Computed values

Y2In2SeS3 (P3m1) by r2SCAN and r2SCAN+rVV10 -> largest component of the Pockels tensor 7.36 pm/V, largest EO figure of merit n³r 182 pm/V, largest electro-optic n³r normalised to the permittivity along the field 3.61 pm/V